Computed values

| Compound | Symmetry | Theory | Remark | Result |
|---|---|---|---|---|
| ZrTaSi | No. 139 | r2SCAN | - | total magnetic moment 0.00 μB per formula unit |
| HfIBr₂ | No. 6 | HSEsol | - | magnetic moment 0.00 μB/formula unit |
| CrIr3 | P63/mmc | LDA | - | total spin moment per formula unit 0.38 μB |
| LaGdC4 | Cmmm | r2SCAN | - | total spin moment 0.00 μB/formula unit |
| Sc₂IrTe₆ | No. 164 | r2SCAN+rVV10 | - | total magnetic moment 0.00 μB per formula unit |
| WP₆F₁₈ | No. 148 | r2SCAN+rVV10 | - | magnetic moment 0.00 μB/formula unit |
| B₃ON₂F | No. 4 | r2SCAN+rVV10 | - | magnetic moment per formula unit 0.00 μB |
| C₆H₁₈Cr₂N₁₂ | No. 148 | LDA | another spin order may be lower | total spin moment per formula unit 6.00 μB |
| SrMgFe₂ | No. 139 | r2SCAN | - | net magnetic moment 5.8 μB per formula unit |
| Li₄B₂O₅ | No. 15 | r2SCAN+rVV10 | - | M_tot 0.00 μB per formula unit |
| Y₁₂RuTa₃O₂₈ | No. 3 | r2SCAN | - | magnetic moment 0.00 μB/formula unit |
| Mg₂In₂Se₄S | No. 164 | HSEsol | - | total magnetic moment per formula unit 0.00 Bohr magnetons |
| Ca₄MgTl₅ | No. 123 | r2SCAN | - | total spin moment 0.00 μB per formula unit |
| Heusler ScPd₂Ga | - | r2SCAN | - | magnetic moment 0.00 μB per formula unit |
| PtICl | No. 166 | r2SCAN+rVV10 | - | net magnetic moment 0.00 μB per formula unit |
| LiCaCd(BF₄)F₄ | No. 119 | r2SCAN | - | magnetic moment 0.00 μB per formula unit |